When tetragonal Ba<sub>3</sub>CaS<sub>4</sub> [#123] is calculated with hybrid DFT (HSE06), the calculated density is 3.920 g/cm³, the average nearest-neighbour interatomic distance is 3.015 Å, the cell parameter a is 4.441 Å, the unit-cell edge length c is 12.46 Å and the average S-site bond length (6 nearest neighbors) is 3.133 Å.